{"compound": "Cs2CdCrCl6", "space_group": "I4/mmm, #139", "method": "r2SCAN+U+rVV10", "magnetic moment [μB/atom]": 0.40}
{"compound": "VMnSe2", "space_group": "P-4m2, #115", "method": "MS-B86bl", "magnetic moment [μB/atom]": 0.00}
{"compound": "SnV2S5Te", "space_group": "P3m1, #156", "system": "keeping the SnMo2S5Te lattice", "method": "HSE06+D3(BJ)", "magnetic moment [μB/atom]": 0.22}
{"compound": "MnFe8Pt2Pd", "space_group": "Amm2, #38", "method": "r²SCAN", "remark": "not the ground state", "magnetic moment [μB/atom]": 2.41}
{"compound": "CsMnRhCl6", "space_group": "P312, #149", "method": "r2SCAN+U+rVV10", "magnetic moment [μB/atom]": 0.56}
{"compound": "Cu2Al2O5", "space_group": "P-1", "method": "r²SCAN", "magnetic moment [μB/atom]": 0.00}
{"compound": "LaAgO2", "space_group": "P2/c, #13", "method": "HSE", "magnetic moment [μB/atom]": 0.00}
{"compound": "MgMnCoPt", "space_group": "P-42m, #111", "system": "(100) biaxial strain, ε = -1%", "method": "GGA-PBEsol", "magnetic moment [μB/atom]": 1.04}